Computed values

Crystal & Symmetry & Theory & Result \\
\hline
Ni$_{20}$Pd$_{3}$B$_{6}$ & Fm$\bar{3}$m, cubic & GGA-PBEsol & volume of the unit cell (Z = 4) 1137 Å³ \\
Cd$_{2}$Be$_{2}$SSe$_{3}$ & P3m1, trigonal & rMS-RPBEl & cell volume V 179.5 Å³; number of formula units Z 1 \\